1. orthorhombic Sc₆Co₅Al (Immm): r²SCAN electric field gradient Vzz at Al 0.39 ×10²¹ V/m², asymmetry parameter of the electric field gradient at Al 0.43, Al quadrupolar coupling constant CQ (absolute value) 1.38 MHz, Al NQR frequency ν_NQR (highest line) 0.399 MHz
2. LaFe2SnO6 (P1): r²SCAN+U electric field gradient Vzz at La 15.6 ×10²¹ V/m², asymmetry parameter of the electric field gradient at La 0.30, La quadrupolar coupling constant CQ (absolute value) 77.6 MHz, La NQR frequency ν_NQR (highest line) 16.5 MHz, electric field gradient Vzz at Sn 3.95 ×10²¹ V/m², asymmetry parameter of the electric field gradient at Sn 0.17